Computed values

| crystal | space group | theory | result |
|---|---|---|---|
| tetragonal VTi₂Mg | P4/mmm | r²SCAN | (ρλ)_max (worst transport axis) 35.4 ×10⁻¹⁶ Ω m²; degree of transport spin polarisation -51 % |
| W3IrB3 | Cmcm | r²SCAN | (ρλ)_max (worst transport axis) 14.9 ×10⁻¹⁶ Ω m² |